Simulation summary

Calculations on monoclinic Ba₂SrIn₂Sb₄ (C2/m) with r²SCAN+rVV10 yield a Ba 5d partial density of states at the Fermi level per eV per Ba atom of 0.045, a Sr 4d partial density of states at the Fermi level per eV per Sr atom of 0.022, an In 5s partial density of states at the Fermi level per eV per In atom of 0.081, an In 5p partial density of states at the Fermi level per eV per In atom of 0.048, a Sb 5s partial density of states at the Fermi level per eV per Sb atom of 0.008 and a Sb 5p partial density of states at the Fermi level per eV per Sb atom of 0.099. Calculations on ScCuAl4 (Cmcm) with r²SCAN yield a Sc 3d partial density of states at the Fermi level per eV per Sc atom of 0.72, a Cu 3d partial density of states at the Fermi level per eV per Cu atom of 0.072 and an Al 3p partial density of states at the Fermi level per eV per Al atom of 0.22. With r²SCAN, we obtain for orthorhombic Ca₄Cu₃Ga (Pmm2) a Ca 3d partial density of states at the Fermi level per eV per Ca atom of 0.50, a Cu 3d partial density of states at the Fermi level per eV per Cu atom of 0.068, a Ga 4s partial density of states at the Fermi level per eV per Ga atom of 0.030 and a Ga 4p partial density of states at the Fermi level per eV per Ga atom of 0.89. With r²SCAN, we obtain for monoclinic Sc₄CuAl (Cm) a Sc 3d partial density of states at the Fermi level per eV per Sc atom of 0.66, a Cu 3d partial density of states at the Fermi level per eV per Cu atom of 0.082 and an Al 3p partial density of states at the Fermi level per eV per Al atom of 0.25. Calculations on hexagonal Ti₄InC₃ (P6₃/mmc) with r²SCAN yield a Ti 3d partial density of states at the Fermi level per eV per Ti atom of 0.44, an In 5s partial density of states at the Fermi level per eV per In atom of 0.032, an In 5p partial density of states at the Fermi level per eV per In atom of 0.14 and a C 2p partial density of states at the Fermi level per eV per C atom of 0.031. With r²SCAN, we obtain for hexagonal Y₂PtSi₃ (P6/mmm) an Y 4d partial density of states at the Fermi level per eV per Y atom of 0.63, a Pt 5d partial density of states at the Fermi level per eV per Pt atom of 0.20 and a Si 3p partial density of states at the Fermi level per eV per Si atom of 0.14. Calculations on monoclinic La₆Sb₃AsP₂ (C2/m) with r²SCAN+rVV10 yield a P 3p partial density of states at the Fermi level per eV per P atom of 0.034. Calculations on Sc4PdGa (Cm) with r²SCAN yield a Sc 3d partial density of states at the Fermi level per eV per Sc atom of 0.76, a Pd 4d partial density of states at the Fermi level per eV per Pd atom of 0.11, a Ga 4s partial density of states at the Fermi level per eV per Ga atom of 0.016 and a Ga 4p partial density of states at the Fermi level per eV per Ga atom of 0.40.